[r2SCAN] BaLaCuF7 (P-1) (remark: the magnetic order is undecided): total magnetic moment per formula unit = 0.00 μB
[r²SCAN+rVV10] Ba3In2S5Cl2 (Imm2): total magnetic moment per formula unit = 0.00 μB
[MGGAC] U2PdC2 (I4/mmm): total magnetic moment per formula unit = 3.41 μB
[r2SCAN] Fe4Ni3Si (Immm): total magnetic moment per formula unit = 12.99 μB
[PBEsol] Mn2Ge (Fmmm) (remark: other calculations of this phase find no net moment): total magnetic moment per formula unit = 3.84 μB
[r²SCAN+rVV10] Ca[B(OH)4]2·2H2O (P2/c): total magnetic moment per formula unit = 0.00 μB
[PBEsol] Ti6SnTe2 (P-62m) (remark: another spin order may be lower): total magnetic moment per formula unit = 0.78 μB
[r2SCAN] CuCo2As2O8 (P1): total magnetic moment per formula unit = 0.04 μB
[r2SCAN] KAlGe (P4/nmm): total magnetic moment per formula unit = 0.00 μB
[r2SCAN] ScHfCo2Si2 (Pmn21): total magnetic moment per formula unit = 0.00 μB
[r2SCAN] YCu3O4 (Pm-3n): total magnetic moment per formula unit = 0.00 μB
[r²SCAN+rVV10] Ba4US6 (R-3c): total magnetic moment per formula unit = 0.00 μB
[r2SCAN] Li13Zn11N12 (P1): total magnetic moment per formula unit = 0.00 μB
[r2SCAN] Cu2MoO6 (P42/mnm): total magnetic moment per formula unit = 0.00 μB
[r²SCAN+rVV10] joséite-A (Bi4TeS2): total magnetic moment per formula unit = 0.00 μB
[r2SCAN] EuPd2Si2 (I4/mmm): total magnetic moment per formula unit = 0.00 μB
[r2SCAN] CsSc4S6 (P2/m): total magnetic moment per formula unit = 0.00 μB
[r2SCAN] WB6 (P-1): total magnetic moment per formula unit = 0.00 μB
[r2SCAN] B2 FeCo: total magnetic moment per formula unit = 4.8 μB
[r²SCAN+U] LiMg8Mn2ScV3O15 (P1) (remark: the magnetic order is undecided): total magnetic moment per formula unit = 3.0 μB
[r²SCAN+rVV10] Cu2MoTe5 (P-1): total magnetic moment per formula unit = 0.00 μB
[r2SCAN] SrNdCuGaO5 (Cm) (remark: 4f moments left out): total magnetic moment per formula unit = 0.00 μB
[r2SCAN] Ca7B2 (P4/mmm) (remark: the magnetic order is undecided): total magnetic moment per formula unit = 0.19 μB
[r2SCAN] Au2CrO2 (P-3m1) (remark: another spin order may be lower): total magnetic moment per formula unit = 2.70 μB